Simulation summary

Ta$_6$O (P$\bar{1}$), (001) facet by DFT (r2SCAN) => specific surface energy 2.24 J m⁻²
Sc$_5$Se$_6$ (C2/m), (10$\bar{1}$) facet by r2SCAN+rVV10 => specific surface energy 0.65 J m⁻²